LiBaNpTe3 (Cmcm, no. 63); r2SCAN+rVV10; quadrupole coupling size (Ba): 18.1 MHz; highest NQR line (Ba): 9.48 MHz
(001)-oriented gallium antimonide surface (P42/mnm, no. 136), 6.5 Å thick film; HSE06; surface electron affinity: 4.65 eV; vs observed: GaSb (F-43m): surface electron affinity 4.06 eV (approximate value)
Na2MoO4 (Fd-3m), temperature: 300, mass of: Na, mass: 107.9; Boltzmann equation in PET-MAD, on a structure that the potential relaxed and DFT didn't, with Na's mass set to 107.9; mean lattice thermal conductivity at 300 K by the Boltzmann equation in a learned potential, with one element's mass changed: 2.51 W/(m K); lattice thermal conductivity in its best direction at 300 K by the Boltzmann equation in a learned potential, with one element's mass changed: 2.51 W/(m K); lattice thermal conductivity in its worst direction at 300 K by the Boltzmann equation in a learned potential, with one element's mass changed: 2.51 W/(m K); ratio of the best direction's lattice thermal conductivity to the worst's at 300 K by the Boltzmann equation in a learned potential, with one element's mass changed: 1.00; mean lattice thermal conductivity with one isotope of each element at 300 K by the Boltzmann equation in a learned potential, with one element's mass changed: 2.63 W/(m K); mean width of the phonons, as a share of their frequency, at 300 K by the Boltzmann equation in a learned potential, with one element's mass changed: 4.08 %
TmZn2 (Imma); SevenNet-0 (machine-learned potential); formation energy: -0.39 eV per atom
MgCd3O4 (P-43m, no. 215), point defect V_{Cd}, under the most favorable growth conditions for the defect; r2SCAN with HSE06 band edges; formation energy with Fermi level at valence band top (charge +4): 2.98 eV; formation energy with Fermi level at valence band top (charge +1): 3.94 eV; formation energy with Fermi level at valence band top (charge -1): 5.52 eV; formation energy with Fermi level at valence band top (charge -2): 7.11 eV
BaSrHfZrO6 (F-43m); r2SCAN; electrons per atom (filled shells, Ba 5p): 5.9; band centre from the valence band top (filled shells, Ba 5p): -10.54 eV; electrons per atom (filled shells, Hf 5d): 1.8; band centre from the valence band top (filled shells, Hf 5d): -2.84 eV; electrons per atom (filled shells, Zr 4d): 1.8; band centre from the valence band top (filled shells, Zr 4d): -2.86 eV
TaNi6Ga (P4/mmm); r2SCAN; lattice constant a: 3.602 Å; lattice constant c: 7.106 Å; density: 10.86 g/cm³; mean distance to the nearest neighbour: 2.520 Å; mean distance from Ta to its 12 nearest neighbours: 2.548 Å
RhZnCu4 (F-43m, no. 216); HISS (remark: without LO-TO splitting); highest zone-center phonon: 377 cm⁻¹
K2MoAs2O9 (P21/c, no. 14); r2SCAN; gap slope with pressure: 27.7 meV/GPa; calculated gap slope with log volume: -0.92 eV; calculated least direct gap slope with log volume: -0.92 eV; hydrostatic bulk modulus: 33.1 GPa
P63/mmc MoTe2 (0001)/I4/mmm Ba4Sb2O (001) heterojunction; r2SCAN+rVV10 with HSE06 band edges; valence offset (film less substrate): -0.832 eV; conduction offset (film less substrate): -0.580 eV
SmRhO3 (Pnma, no. 62), evaluated at temperature T = 600 K; r2SCAN; median free path (heat carriers): 12 nm; median speed (heat carriers): 2.7 km/s; median lifetime (heat carriers): 4.2 ps
Cs3Pr2PmS6 (C2/m, no. 12), point defect Ba_{Cs}, 4g (0, 0.33, 0), in the defect's most favourable growth limit; r2SCAN+rVV10 with HSE06 band edges; formation energy with Fermi level in mid gap: -0.53 eV
LiBaZr2F11 (I4/m, no. 87); r2SCAN; nearest neighbours (Li–F): 1.95 Å; nearest neighbours (Zr–F): 2.01 Å; nearest neighbours (Ba–F): 2.83 Å
Mg2In2Se5 (P-3m1); HSE06; calculated band gap: 1.42 eV
BaYCuFeO5 (P4mm, no. 99); r2SCAN+U; energy above hull: 0.0 meV/atom; density: 6.10 g/cm³
Tb2CuGe4O12 (P-1, no. 2); r2SCAN and HSE06; static dielectric constant: 8.2
AlGaSb2 (110)/NbIr interface; r2SCAN with HSE06 band edges (remark: this method failed its lab check); electron barrier: 0.56 eV; hole barrier: 0.28 eV
RbCoSbCl6 (P312, no. 149); r2SCAN+U+rVV10 shifted to the HSE06 gap; refractive index at long wavelengths: 1.85; electronic permittivity: 3.42; refractive index at 589 nm: 1.91; birefringence at long wavelengths: 0.058; birefringence at 589 nm: 0.069; Abbe number: 19
Ag3VS4 (Pmn21, no. 31); r2SCAN; elastic constant (C44): 10.6 GPa; elastic constant (C55): 10.6 GPa; elastic constant (C66): 8.8 GPa
Hf3TaMn4 (P4/mmm, no. 123); PBEsol; lattice constant a: 3.092 Å; lattice constant c: 12.40 Å; density: 13.11 g/cm³; mean distance to the nearest neighbour: 2.665 Å
Y3AgIn5 (P-62m, no. 189); r2SCAN; states at the Fermi level: 0.45 per eV per atom
EuRh2P2 (I4/mmm), (001) surface, ending in half a plane of Eu over P; r2SCAN; tensile surface stress averaged over directions: 2.6 N/m
AgMgAsO4 (I-4), O vacancy; r2SCAN with HSE06 band edges (remark: further charges may be stable); zero phonon line (electron capture at charge +1): 2.53 eV; relaxation energy (electron capture at charge +1): 0.57 eV; mean phonon energy (electron capture at charge +1): 51 meV; lower bound on the Huang Rhys factor (electron capture at charge +1): 11.3; classical barrier to nonradiative capture (electron capture at charge +1): 1.68 eV; emission peak if radiative (electron capture at charge +1): 1.96 eV
Na3UV2S6 (C2/m, no. 12); r2SCAN; electrons per atom (filled shells, U 6d): 2.6; electrons per atom (filled shells, U 5f): 2.9; band centre from the valence band top (filled shells, U 5f): -1.40 eV; electrons per atom (filled shells, V 3d): 3.7; band centre from the valence band top (filled shells, V 3d): -1.43 eV; electrons per atom (filled shells, S 3p): 4.8